monoclinic Ba3PbBi6Se13 in P2_1/m by r2SCAN+rVV10 → Pb-site V_zz 3.48 ×10²¹ V/m², asymmetry parameter η of the Pb EFG tensor 0.16
trigonal AcScPd2Ga2 in P-3m1 by r2SCAN → Pd-site V_zz 12.1 ×10²¹ V/m², asymmetry parameter η of the Pd EFG tensor 0.00, Pd NQCC (absolute value) 193 MHz, highest nuclear quadrupole resonance frequency of palladium 57.9 MHz, Ga-site V_zz 10.3 ×10²¹ V/m², asymmetry parameter η of the Ga EFG tensor 0.00
tetragonal Sr4SbPO in I4mm by r2SCAN+rVV10 → Sb-site V_zz -3.51 ×10²¹ V/m², asymmetry parameter η of the Sb EFG tensor 0.00, Sb NQCC (absolute value) 46.1 MHz, highest nuclear quadrupole resonance frequency of antimony 13.8 MHz, P-site V_zz -1.65 ×10²¹ V/m², asymmetry parameter η of the P EFG tensor 0.00
hexagonal Zr2AsTe in P6_3/mmc by r2SCAN → Zr-site V_zz 0.25 ×10²¹ V/m², asymmetry parameter η of the Zr EFG tensor 0.00, Zr NQCC (absolute value) 1.07 MHz, highest nuclear quadrupole resonance frequency of zirconium 0.322 MHz, As-site V_zz 2.17 ×10²¹ V/m², asymmetry parameter η of the As EFG tensor 0.00
monoclinic La2Y3Ir2 in C2/m by r2SCAN → La-site V_zz -6.26 ×10²¹ V/m², La NQCC (absolute value) 31.2 MHz, highest nuclear quadrupole resonance frequency of lanthanum 6.60 MHz
triclinic BiClF8 in P-1 by r2SCAN+rVV10 → Cl-site V_zz -76.9 ×10²¹ V/m², asymmetry parameter η of the Cl EFG tensor 0.21, Cl NQCC (absolute value) 152 MHz, highest nuclear quadrupole resonance frequency of chlorine 76.6 MHz
orthorhombic Ba4TiIrO8 in Cmmm by r2SCAN → Ti-site V_zz -4.78 ×10²¹ V/m², asymmetry parameter η of the Ti EFG tensor 0.03, Ti NQCC (absolute value) 28.6 MHz, highest nuclear quadrupole resonance frequency of titanium 6.12 MHz
hcp iron by r2SCAN → Fe-site V_zz 0.14 ×10²¹ V/m², asymmetry parameter η of the Fe EFG tensor 0.00